DFT results

Q: What does DFT (r2SCAN) give for MgSe [R3m]?
A: The powder d is 1.81 pm/V, the largest d with pump and harmonic polarised alike is 2.35 pm/V and the Miller ratio is 0.053 pm/V.

Task: estimate the DFT (r2SCAN) result for Cu2ZnSiSe3S [Cm].
Answer: powder d 16.1 pm/V, largest d with pump and harmonic polarised alike 26.6 pm/V and Miller ratio 0.049 pm/V

Q: What does DFT (r2SCAN) give for BaBr₂F₈ [I4̄, no. 82]?
A: The powder d is 0.54 pm/V, the largest d with pump and harmonic polarised alike is 0.74 pm/V and the Miller ratio is 0.152 pm/V.

Task: estimate the DFT (r2SCAN) result for CrZn₃N₄ [Pmn2₁, no. 31].
Answer: powder d 26.2 pm/V, largest d with pump and harmonic polarised alike 45.0 pm/V and Miller ratio 0.056 pm/V

Task: estimate the DFT (r2SCAN) result for MgCdSe2 [P3m1].
Answer: powder d 7.23 pm/V, largest d with pump and harmonic polarised alike 10.7 pm/V and Miller ratio 0.100 pm/V

Task: estimate the DFT (r2SCAN) result for InAsS3 [Cmc21].
Answer: powder d 26.5 pm/V, largest d with pump and harmonic polarised alike 43.5 pm/V and Miller ratio 0.049 pm/V

Q: What does DFT (r2SCAN) give for ordered YAgSe₁.₅S₀.₅ [Cm, no. 8]?
A: The powder d is 7.37 pm/V, the largest d with pump and harmonic polarised alike is 13.9 pm/V and the Miller ratio is 0.025 pm/V.

Task: estimate the DFT (r2SCAN) result for Au₂O₇Se₂ [Pba2, no. 32].
Answer: powder d 3.70 pm/V, largest d with pump and harmonic polarised alike 4.65 pm/V and Miller ratio 0.054 pm/V

Task: estimate the DFT (r2SCAN) result for Sr5CaAl2O8F2 [Fmm2].
Answer: powder d 0.07 pm/V, largest d with pump and harmonic polarised alike 0.12 pm/V and Miller ratio 0.006 pm/V

Task: estimate the DFT (r2SCAN) result for SrCaTeSe [R3m].
Answer: powder d 0.17 pm/V, largest d with pump and harmonic polarised alike 0.21 pm/V and Miller ratio 0.002 pm/V

Task: estimate the DFT (r2SCAN) result for BiS2 [P21].
Answer: powder d 53.1 pm/V, largest d with pump and harmonic polarised alike 94.5 pm/V and Miller ratio 0.039 pm/V

Task: estimate the DFT (r2SCAN) result for TiSrGe₂O₇ [C2, no. 5].
Answer: powder d 3.08 pm/V, largest d with pump and harmonic polarised alike 5.23 pm/V and Miller ratio 0.122 pm/V

Q: What does DFT (r2SCAN) give for ZnBaOTe [P6₃mc, no. 186]?
A: The powder d is 4.88 pm/V, the largest d with pump and harmonic polarised alike is 12.0 pm/V and the Miller ratio is 0.046 pm/V.

Task: estimate the DFT (r2SCAN) result for Zn₂CaTeO₆ [R3, no. 146].
Answer: powder d 1.61 pm/V, largest d with pump and harmonic polarised alike 2.30 pm/V and Miller ratio 0.072 pm/V

Q: What does DFT (r2SCAN) give for ordered Mg₀.₅Hg₀.₅S [Pmc2₁, no. 26]?
A: The powder d is 10.3 pm/V, the largest d with pump and harmonic polarised alike is 18.9 pm/V and the Miller ratio is 0.114 pm/V.

Q: What does DFT (r2SCAN) give for half-Heusler SnIrNb?
A: The powder d is 121 pm/V, the largest d with pump and harmonic polarised alike is 166 pm/V, the refractive index is 4.431 and the Miller ratio is 0.019 pm/V.

Q: What does r2SCAN+rVV10 give for C₇H₇CaNO₆ [C2/c, no. 15]?
A: The powder d is 0.00 pm/V and the largest d with pump and harmonic polarised alike is 0.00 pm/V.

Q: What does DFT (r2SCAN) give for ordered Hf₀.₂₅Zr₀.₇₅O₂ [I4̄2m, no. 121]?
A: The powder d is 0.45 pm/V, the largest d with pump and harmonic polarised alike is 0.61 pm/V and the Miller ratio is 0.007 pm/V.

Q: What does DFT (r2SCAN) give for Ca3Ti2O7 [Cmc21]?
A: The powder d is 3.30 pm/V, the largest d with pump and harmonic polarised alike is 4.79 pm/V and the Miller ratio is 0.056 pm/V.

Task: estimate the DFT (r2SCAN) result for AsS₂ [C2, no. 5].
Answer: powder d 33.0 pm/V, largest d with pump and harmonic polarised alike 77.1 pm/V and Miller ratio 0.138 pm/V

Q: What does DFT (r2SCAN) give for C₅H₁₁KO₈S [P2₁, no. 4]?
A: The powder d is 0.25 pm/V, the largest d with pump and harmonic polarised alike is 0.43 pm/V and the Miller ratio is 0.070 pm/V.

Task: estimate the DFT (r2SCAN) result for Ca₃Sr₃As₄P₂ [P6̄2m, no. 189].
Answer: powder d 3.12 pm/V, largest d with pump and harmonic polarised alike 4.52 pm/V and Miller ratio 0.012 pm/V

Q: What does DFT (r2SCAN) give for AlNdBa₂O₅ [P2₁, no. 4]?
A: The powder d is 1.35 pm/V, the largest d with pump and harmonic polarised alike is 2.40 pm/V and the Miller ratio is 0.068 pm/V.

Task: estimate the DFT (r2SCAN) result for SnGaAgSe₄ [I4̄, no. 82].
Answer: powder d 51.2 pm/V, largest d with pump and harmonic polarised alike 69.9 pm/V and Miller ratio 0.178 pm/V